Simulation summary

r2SCAN+rVV10 with HSE06 band edges gives interstitial Cu in rhombohedral BiI3 [R-3] (remark: further charges may be stable) an emission bandwidth at 300 K for hole capture by a center of charge -1 of 0.43 eV. r2SCAN with HSE06 band edges predicts that Ba vacancy in BaSi4O9 [P321] (remark: further charges may be stable) has a PL FWHM (300 K, electron capture, initial charge -1) of 0.89 eV. DD-RSH-CAM predicts that a Nb-for-Ga substitution (Nb_Ga) in ZnInGaO4 [R3m, No. 160] (remark: further charges may be stable) has an emission bandwidth at 300 K for hole capture by a center of charge +1 of 0.72 eV. r2SCAN with HSE06 band edges gives a Mg-for-La substitution (Mg_La) in delafossite LaCuO2 (remark: further charges may be stable) a PL FWHM (300 K, electron capture, initial charge 0) of 0.49 eV. r2SCAN+rVV10 with HSE06 band edges predicts that a Sb-for-Te substitution (Sb_Te) in Rb2Te3 [Pnma, No. 62] (Wyckoff 4c, x = 0.38, y = 0.25, z = 0.17) has an emission bandwidth at 300 K for hole capture by a center of charge -1 of 0.25 eV. r2SCAN with HSE06 band edges predicts that a Li-for-Ca substitution (Li_Ca) in Ca3B2N4 [Pnnm, No. 58] (Wyckoff site 4g, x = 0.25, y = 0.24, z = 0) (remark: further charges may be stable) has a PL FWHM (300 K, electron capture, initial charge 0) of 0.51 eV. r2SCAN with HSE06 band edges gives a La-for-Ba substitution (La_Ba) in Ba2SrWO6 [C2/m, No. 12] (remark: further charges may be stable) an emission bandwidth at 300 K for hole capture by a center of charge 0 of 0.66 eV. r2SCAN+rVV10 with HSE06 band edges predicts that a Cr-for-Mo substitution (Cr_Mo) in alpha-MoO3 [Pnma, No. 62] has an emission bandwidth at 300 K for hole capture by a center of charge -1 of 0.64 eV. r2SCAN with HSE06 band edges predicts that a Fe-for-Pt substitution (Fe_Pt) in Na2PtSe2 [Cmc21, No. 36] has a PL FWHM (300 K, electron capture, initial charge +1) of 0.34 eV. r2SCAN+rVV10 with HSE06 band edges gives a Nb-for-Zr substitution (Nb_Zr) in K2NiF4-type Ba2ZrS4 (remark: further charges may be stable; The perfect crystal gains by a distortion that a defect or a carrier set off in another calculation, so it is probably unstable at 0 K, and these numbers are for the undistorted form) an emission bandwidth at 300 K for hole capture by a center of charge 0 of 0.32 eV. r2SCAN with HSE06 band edges predicts that an O interstitial (O_i) in barylite-1O (BaBe2Si2O7) has a PL FWHM (300 K, electron capture, initial charge -1) of 1.08 eV. r2SCAN with HSE06 band edges gives a F-for-O substitution (F_O) in orthorhombic BiVO4 (on the 8d position, fractional coordinates 0.15, 0.31, 0.04) an emission bandwidth at 300 K for hole capture by a center of charge 0 of 0.63 eV. r2SCAN with HSE06 band edges predicts that V on Hf's site in BaHfN2 [P4/nmm] has an emission bandwidth at 300 K for hole capture by a center of charge 0 of 0.46 eV. r2SCAN with HSE06 band edges gives Fe on Ti's site in tetragonal BaTiO3 [P4mm] (remark: further charges may be stable; By its imaginary polar vibration the perfect crystal would distort at 0 K, and these numbers are for the undistorted form) a PL FWHM (300 K, electron capture, initial charge +1) of 0.67 eV. DFT-HSE06 predicts that an Y interstitial (Y_i) in BaY2O4 [Pnma, No. 62] (remark: further charges may be stable) has an emission bandwidth at 300 K for hole capture by a center of charge +2 of 0.57 eV. r2SCAN+rVV10 with HSE06 band edges predicts that a N-for-Se substitution (N_Se) in ordered MgTe0.5Se0.5 [Cm, No. 8] (2a site at (0.18, 0, 0.05)) (remark: further charges may be stable) has a PL FWHM (300 K, electron capture, initial charge 0) of 0.46 eV.